C15 PuNi2 in Fd-3m
functional: HSEsol
magnetic moment: 1.7 μB per atom

Bi3SbAs2 in Cmc2_1, no. 36
functional: r²SCAN
magnetic moment: 0.0 μB per atom

In3Rh5PdGd3 in Imm2, no. 44
functional: r²SCAN
magnetic moment: 1.8 μB per atom

VCsCl3 in P6_3/mmc, no. 194, +0.5% biaxial strain parallel to (0001)
functional: vdW-DF2
remark: doubtful: the run may have ended in a false, metastable or unconverged electronic or spin state
magnetic moment: 0.5 μB per atom

MnCoYF7 in Imma, no. 74
functional: r²SCAN+U
remark: the magnetic order is undecided
magnetic moment: 0.0 μB per atom

ReBaO3 in P6_3/mmc, no. 194
functional: HSE06
magnetic moment: 0.0 μB per atom

HfCa4As4 in P-1, no. 2
functional: r²SCAN
magnetic moment: 0.0 μB per atom

BaAgBiSe3 in P21/m
functional: r²SCAN+rVV10
magnetic moment: 0.0 μB per atom

Cr2Al3Y3O12 in Ia-3d, no. 230
functional: r²SCAN
remark: the magnetic order is undecided
magnetic moment: 0.3 μB per atom

AlThLa2C in P4/mmm, no. 123
functional: PBEsol
magnetic moment: 0.0 μB per atom

Na2VF6 in C2/m
functional: r²SCAN+U
magnetic moment: 0.1 μB per atom

Cs2In2Te6O16 in P-1, no. 2
functional: r²SCAN
magnetic moment: 0.0 μB per atom

Al2Ta in Pnma, no. 62
functional: r²SCAN
magnetic moment: 0.0 μB per atom

Ni6Y2La in P6/mmm, no. 191
functional: r²SCAN
magnetic moment: 0.0 μB per atom

YCu6In6 in Immm
functional: r²SCAN
magnetic moment: 0.0 μB per atom

Ga6MoSc in Cmmm, no. 65
functional: r²SCAN
magnetic moment: 0.0 μB per atom